PBEsol Born-Oppenheimer dynamics predicts that a recoiling indium atom in +0.7%-strained InAs has an Ed of 7.18 eV.